DFT results

Crystal; Symmetry; Method; Result
indium monophosphide (InP); P-6m2, no. 187; PET-OMAD-S (machine-learned potential); "cell volume V 42.17 Å³; number of formula units Z 1; volume per atom 21.08 Å³"
B11 AuTi; P4/nmm, no. 129; DFT (r2SCAN); "cell volume V 67.44 Å³; number of atoms in the cell 4; volume per atom 16.86 Å³"
TaCu3; P4/mmm; SG4; "cell volume V 52.13 Å³; number of atoms in the cell 4; volume per atom 13.03 Å³"
CrRu3Al2; Cmmm; MACE-MPA-0 (machine-learned potential); "cell volume V 322.6 Å³; number of atoms in the cell 24"
AsGa2InSb2; Cm, no. 8; DFT (PBEsol); "cell volume V 340.4 Å³; number of formula units Z 2"
ytterbium dititanate (Yb2Ti2O7); Fd-3m, no. 227; hybrid DFT (HSE06); "cell volume V 1001 Å³; number of formula units Z 8; volume per atom 11.37 Å³"
barium zirconium trisulfide (BaZrS3); P3m1, no. 156; MACE-MPA-0 (machine-learned potential); "cell volume V 128.8 Å³; number of atoms in the cell 5"
GaAl2N3; P4/nmm; DFT (PBEsol); "cell volume V 104.1 Å³; number of formula units Z 2"
PbSSeZn; P63mc, no. 186; BEEF-vdW; "cell volume V 239.3 Å³; number of atoms in the cell 8"
Ir3Rh; C2/m, no. 12; PET-OMAD-S (machine-learned potential); "cell volume V 111.2 Å³; number of atoms in the cell 8"
Cu2MoTi5; I4/mmm, no. 139; PET-MAD-S 1.6 (machine-learned potential); cell volume V (Z = 2) 244.2 Å³
AlO4Os; P-421m, no. 113; DFT (r2SCAN); "cell volume V 118.8 Å³; number of atoms in the cell 12; volume per atom 9.900 Å³"
CsLiTe; P4/nmm, no. 129; DFT-LDA; "cell volume V 192.8 Å³; number of atoms in the cell 6"
As4CuSiSnZn; I-4, no. 82; PET-OMAD-S (machine-learned potential); "cell volume V 358.8 Å³; number of atoms in the cell 16"
AsAu2Cs3PRb; Pm, no. 6; DFT (r2SCAN); "cell volume V 282.0 Å³; number of formula units Z 1"
Sc3Co; Cmcm; DFT (PBEsol); "cell volume V 311.4 Å³; number of atoms in the cell 16; volume per atom 19.46 Å³"